DFT results

fluorite-type Sn2Pt by DFT-r2SCAN => volume of the conventional unit cell (Z = 4) 272.2 Å³
trigonal Bi2SnPbK2 (P3m1, No. 156) by PET-OMat-S (machine-learned potential) => volume of the conventional unit cell 246.3 Å³, number of formula units Z 1, volume per atom 41.04 Å³
Sc3NiZn2 (P2/m) by HISS => volume of the conventional unit cell (Z = 1) 106.1 Å³
cubic IrBaKH6 (F-43m, No. 216) by DFT-r2SCAN => volume of the conventional unit cell 515.2 Å³, number of atoms in the cell 36, volume per atom 14.31 Å³
monoclinic CuAl2 (C2/c, No. 15) by EAM (force field) => volume of the conventional unit cell 183.1 Å³, number of atoms in the cell 12, volume per atom 15.26 Å³
Mn3Fe3Cd2 (P-6m2) by DFT (LDA) => volume of the conventional unit cell (Z = 1) 100.1 Å³, volume per atom 12.52 Å³
ScMnTiSi2 (C2/m) by DFT-PBEsol => volume of the conventional unit cell 298.5 Å³, number of atoms in the cell 20, volume per atom 14.93 Å³
rhombohedral FeMnBiSrO6 (R3, No. 146) by r2SCAN+U => volume of the conventional unit cell (hexagonal axes, 30 atoms) 353.1 Å³